First-principles data

compound & symmetry & theory & remark & result \\
\hline
CaAl$_2$Se$_4$ & P4/nbm & r²SCAN & - & unit-cell volume 354.5 Å³; number of formula units Z 2 \\
Y$_3$IrAu$_2$In$_3$ & P$\bar{6}$2m & r²SCAN & - & volume of the unit cell (9 atoms) 200.8 Å³ \\
PuOBr (plutonium(III) oxybromide) & P4/nmm & r2SCAN+U & - & unit cell volume (Z = 2) 132.0 Å³ \\
MgSc2S4 & Fd-3m & MACE-MPA-0 (machine-learned potential) & - & cell volume (56 atoms) 1231 Å³ \\
Cd$_6$Se$_3$TeS$_2$ & P31m & SG4 & - & unit cell volume (Z = 1) 335.2 Å³; volume per atom 27.93 Å³ \\
Cs$_2$TlBiTe$_3$ & P2$_1$3 & r2SCAN+rVV10 & - & cell volume V (Z = 4) 1197 Å³ \\
Co$_3$In$_2$ & P$\bar{3}$m1 & vdW-DF-cx & not the ground state & unit cell volume (Z = 1) 77.50 Å³ \\
CuPS$_2$ & Amm2 & PET-OMAD-S (machine-learned potential) & - & cell volume 123.1 Å³; number of atoms in the cell 8 \\
Au$_2$CuIn$_4$ & R$\bar{3}$m & GGA-PBEsol & - & unit cell volume (hexagonal axes) 450.3 Å³; number of atoms in the cell 21; volume per atom 21.44 Å³ \\
CdGaAlSnP$_4$ & I$\bar{4}$ & HSE & - & volume of the conventional unit cell 363.8 Å³; number of atoms in the cell 16 \\
Ca4AgTiN2 & Amm2 & GGA-PBEsol & - & conventional cell volume 333.2 Å³; number of atoms in the cell 16; volume per atom 20.82 Å³ \\
NbPt & P4/mmm & BEEF-vdW & - & unit cell volume (2 atoms) 33.06 Å³ \\
LiGaO$_2$ (lithium metagallate) & Pna2$_1$ & r2SCAN+U & - & unit-cell volume 171.5 Å³; number of formula units Z 4 \\
Zr$_2$PdIn & P4/mmm & r²SCAN & - & conventional cell volume (Z = 1) 80.24 Å³ \\
Hg3SeTe2 & P3m1 & r2SCAN+D3(BJ) & - & unit cell volume 394.6 Å³; number of atoms in the cell 12 \\
In$_3$Ga$_3$P$_2$As$_4$ & Pm & MACE-MPA-0 (machine-learned potential) & - & unit-cell volume (12 atoms) 307.6 Å³ \\